When AlB<sub>2</sub>Mn<sub>2</sub> MAB phase ((100) plane strained biaxially by -1.2%) is calculated with PBEsol+DMFT, the coefficient of the T-linear term in the electronic heat capacity is 14.470 mJ/(mol K²). We ran PBEsol+DMFT on ZrVS3Se [Pm] (+1.5% uniaxial strain along [010], other dimensions held) and found that its coefficient of the T-linear term in the electronic heat capacity is 34.122 mJ/(mol K²). We ran PBEsol+DMFT on trigonal ordered Zr<sub>1.5</sub>Ti<sub>0.5</sub>CGe [P3m1, no. 156] and found that its coefficient of the T-linear term in the electronic heat capacity is 3.784 mJ/(mol K²). We ran PBEsol+DMFT on ZrFe6P4 [P-6m2] and found that its coefficient of the T-linear term in the electronic heat capacity is 21.13 mJ/(mol K²). When rhombohedral AgCo [R-3m, no. 166] is calculated with PBEsol+DMFT, the coefficient of the T-linear term in the electronic heat capacity is 91.86 mJ/(mol K²). We ran PBEsol+DMFT on monoclinic Al<sub>6</sub>Co<sub>2</sub>Cu<sub>3</sub>Ni [Pm, no. 6] and found that its coefficient of the T-linear term in the electronic heat capacity is 12.88 mJ/(mol K²). We ran PBEsol+DMFT on tetragonal Mn<sub>4</sub>RuZr<sub>5</sub> [P4/mmm, no. 123] (at the lattice parameters of Nb<sub>5</sub>Mn<sub>4</sub>Ru) and found that its coefficient of the T-linear term in the electronic heat capacity is 27.01 mJ/(mol K²). When orthorhombic Al<sub>2</sub>Rh<sub>2</sub>Y [Fmmm, no. 69] is calculated with PBEsol+DMFT, the coefficient of the T-linear term in the electronic heat capacity is 6.000 mJ/(mol K²).